Calculated properties

AgCu3F9 (silver copper fluoride) [P21]
functional: r²SCAN+U
conventional cell volume: 311.7 Å³
number of atoms in the cell: 26